Task: estimate the r²SCAN+U result for Cu2AlCrO4 [P-3m1].
Answer: constant-volume heat capacity (Cv, 50 K) 21.6 J/(mol K), constant-volume heat capacity (Cv, 100 K) 53.6 J/(mol K), constant-volume heat capacity (Cv, 200 K) 108.8 J/(mol K), constant-volume heat capacity (Cv, 298 K) 144.0 J/(mol K), constant-volume heat capacity (Cv, 600 K) 182.4 J/(mol K) and constant-volume heat capacity (Cv, 1000 K) 192.8 J/(mol K)

Q: What does r2SCAN meta-GGA give for Ca10Sb4O3 [I4/mmm]?
A: The hull distance is 81 meV/atom, the crystal binding energy relative to isolated atoms is 4.16 eV/atom, the D(EF) is 0.36 per eV per atom, the unrenormalised electronic heat capacity coefficient is 14.4 mJ/(mol K²), the ρ is 3.89 g/cm3 and the E_form (SOC) is -1.829 eV/atom.

Task: estimate the DFT (PBEsol) result for beta-strontium bromide (SrBr2).
Answer: isotropically averaged linear thermal expansion coefficient (TEC) at 300 K 24.78 ppm/°C, Grüneisen γ(300 K) 1.890, constant-pressure heat capacity (Cp) at 300 K 76.56 J/(mol K) and entropy at 298.15 K 140.28 J/(mol K)
Experimentally, SrBr2 (P4/n) has a heat capacity of 76.9 J/(mol K) (298.15 K) and a standard entropy of 135.1 J/(mol K) (298 K).

Q: What does r2SCAN meta-GGA give for orthorhombic CrFe₁₄Co [Cmmm, #65]?
A: The hull distance is 20 meV/atom, the crystal binding energy relative to isolated atoms is 4.61 eV/atom, the D(EF) is 0.50 per eV per atom, the unrenormalised electronic heat capacity coefficient is 18.7 mJ/(mol K²) and the ρ is 7.94 g/cm3.